{"formula": "zinc-blende SiGe", "sg": "F-43m", "case": "phosphorus-phosphorus pair (PSi–PSi), modeled as an ordered alloy", "xc": "HSE06", "remark": "P_Si–P_Si can rearrange into a lower defect", "μ_spin(q = +1) [μ_B]": 1}
{"formula": "RbAcTiO4", "sg": "P2_1/m", "xc": "r²SCAN", "V/N [Å³ per atom]": 22.4}